Calculated properties

r²SCAN+rVV10 shifted to the HSE06 gap gives tetragonal As<sub>2</sub>Cl<sub>4</sub>F<sub>6</sub> (#85) a direct absorption onset at α = 1 μm⁻¹ of 4.98 eV, a computed offset of the absorption onset above the band gap of 0.11 eV, a direct absorption onset at α = 10 μm⁻¹ of 5.43 eV, a direct optical absorption coefficient α at λ = 589 nm of 0.00 per μm and a photovoltaic efficiency limit of a 0.5 μm film from direct optical transitions of 0.0 %.

r²SCAN shifted to the HSE06 gap gives schafarzikite-type zinc antimonite a direct absorption onset at α = 1 μm⁻¹ of 3.75 eV, a computed offset of the absorption onset above the band gap of 0.13 eV, a direct absorption onset at α = 10 μm⁻¹ of 4.39 eV, a direct optical absorption coefficient α at λ = 589 nm of 0.00 per μm and a photovoltaic efficiency limit of a 0.5 μm film from direct optical transitions of 0.4 %.

r²SCAN+rVV10 shifted to the HSE06 gap predicts that orthorhombic CaCl<sub>3</sub>FTl<sub>2</sub> (#71) has a direct absorption onset at α = 1 μm⁻¹ of 4.04 eV, a computed offset of the absorption onset above the band gap of 0.08 eV, a direct absorption onset at α = 10 μm⁻¹ of 4.96 eV, a direct optical absorption coefficient α at λ = 589 nm of 0.00 per μm and a photovoltaic efficiency limit of a 0.5 μm film from direct optical transitions of 0.0 %.

r²SCAN shifted to the HSE06 gap gives monoclinic Gd<sub>4</sub>Li<sub>4</sub>Rb<sub>2</sub>S<sub>9</sub> (#12) a direct absorption onset at α = 1 μm⁻¹ of 3.30 eV, a computed offset of the absorption onset above the band gap of 0.42 eV, a direct absorption onset at α = 10 μm⁻¹ of 3.82 eV, a direct optical absorption coefficient α at λ = 589 nm of 0.00 per μm and a photovoltaic efficiency limit of a 0.5 μm film from direct optical transitions of 2.2 %.

r²SCAN+rVV10 shifted to the HSE06 gap predicts that BSeS (P-1) has a direct absorption onset at α = 1 μm⁻¹ of 2.95 eV, a computed offset of the absorption onset above the band gap of 0.29 eV, a direct absorption onset at α = 10 μm⁻¹ of 3.07 eV, a direct optical absorption coefficient α at λ = 589 nm of 0.00 per μm and a photovoltaic efficiency limit of a 0.5 μm film from direct optical transitions of 4.9 %.

r²SCAN shifted to the HSE06 gap gives monoclinic Li<sub>3</sub>Mg<sub>2</sub>NpO<sub>6</sub> (#12) a direct absorption onset at α = 1 μm⁻¹ of 3.19 eV, a computed offset of the absorption onset above the band gap of 0.02 eV, a direct absorption onset at α = 10 μm⁻¹ of 5.92 eV, a direct optical absorption coefficient α at λ = 589 nm of 0.00 per μm and a photovoltaic efficiency limit of a 0.5 μm film from direct optical transitions of 1.4 %.

r²SCAN+rVV10 shifted to the HSE06 gap predicts that Na3NdTm2Se6 (C2/m) (remark: 4f levels left out) has a direct absorption onset at α = 1 μm⁻¹ of 3.51 eV, a computed offset of the absorption onset above the band gap of 0.89 eV, a direct absorption onset at α = 10 μm⁻¹ of 3.64 eV, a direct optical absorption coefficient α at λ = 589 nm of 0.00 per μm and a photovoltaic efficiency limit of a 0.5 μm film from direct optical transitions of 1.1 %.

r²SCAN+rVV10 shifted to the HSE06 gap predicts that C6H12N2O2S (P-1) has a direct absorption onset at α = 1 μm⁻¹ of 5.09 eV, a computed offset of the absorption onset above the band gap of 0.17 eV, a direct absorption onset at α = 10 μm⁻¹ of 5.31 eV, a direct optical absorption coefficient α at λ = 589 nm of 0.00 per μm and a photovoltaic efficiency limit of a 0.5 μm film from direct optical transitions of 0.0 %.

r²SCAN shifted to the HSE06 gap predicts that tetragonal AlInMgO<sub>4</sub> (#91) has a direct absorption onset at α = 1 μm⁻¹ of 4.95 eV, a computed offset of the absorption onset above the band gap of 0.41 eV, a direct absorption onset at α = 10 μm⁻¹ of 5.56 eV, a direct optical absorption coefficient α at λ = 589 nm of 0.00 per μm and a photovoltaic efficiency limit of a 0.5 μm film from direct optical transitions of 0.0 %.

r²SCAN shifted to the HSE06 gap gives monoclinic F<sub>4</sub>O<sub>2</sub>Rb<sub>2</sub>Ru (#12) a direct absorption onset at α = 1 μm⁻¹ of 3.27 eV, a computed offset of the absorption onset above the band gap of 0.15 eV, a direct absorption onset at α = 10 μm⁻¹ of 4.91 eV, a direct optical absorption coefficient α at λ = 589 nm of 0.00 per μm and a photovoltaic efficiency limit of a 0.5 μm film from direct optical transitions of 1.6 %.

r²SCAN shifted to the HSE06 gap gives rhombohedral B<sub>2</sub>Cs<sub>2</sub>O<sub>6</sub>Th (#166) a direct absorption onset at α = 1 μm⁻¹ of 6.59 eV, a computed offset of the absorption onset above the band gap of 0.79 eV, a direct absorption onset at α = 10 μm⁻¹ of 7.05 eV, a direct optical absorption coefficient α at λ = 589 nm of 0.00 per μm and a photovoltaic efficiency limit of a 0.5 μm film from direct optical transitions of 0.0 %.

r²SCAN shifted to the HSE06 gap gives tetragonal Cs<sub>2</sub>KO<sub>4</sub>Re (#82) a direct absorption onset at α = 1 μm⁻¹ of 3.18 eV, a computed offset of the absorption onset above the band gap of 0.24 eV, a direct absorption onset at α = 10 μm⁻¹ of 4.59 eV, a direct optical absorption coefficient α at λ = 589 nm of 0.00 per μm and a photovoltaic efficiency limit of a 0.5 μm film from direct optical transitions of 2.4 %.